As3CaCo5 (Cmcm); r²SCAN; states at the Fermi level 0.36 per eV per atom
NaO8ScW2 (P2/c); HSE06; calculated band gap 4.77 eV
zincblende gallium monophosphide, (Mg_Ga + V_Ga) complex; HSE06 (remark: Mg_Ga–v_Ga(0) can rearrange into a lower defect; Mg_Ga–v_Ga(-1) can rearrange into a lower defect; Mg_Ga–v_Ga can rearrange into a lower defect); transition level above valence band (0/-1) 0.43 eV; transition level below conduction band (0/-1) 1.80 eV
La2Na2SSe3 (Cm); PBEsol+D3(BJ); calculated band gap 1.91 eV
Ba3SeS2 (Immm); r2SCAN+rVV10; electrons per atom (filled shells, Ba 5p) 6.0; band centre from the valence band top (filled shells, Ba 5p) -11.70 eV; electrons per atom (filled shells, Se 4p) 5.5; band centre from the valence band top (filled shells, Se 4p) -0.72 eV; electrons per atom (filled shells, S 3p) 5.5; band centre from the valence band top (filled shells, S 3p) -0.86 eV
Ag3FO4S (P-43m), -3.6% (001) biaxial strain; SevenNet-0 (machine-learned potential); volume 14.6 Å³ per atom
Ba2MnS4 (I4/mmm); r2SCAN+rVV10; states at the Fermi level 0.63 per eV per atom
Cu4MgSi3Sr2 (P-4m2); r²SCAN; resistivity times mean free path along worst axis 18.1 ×10⁻¹⁶ Ω m²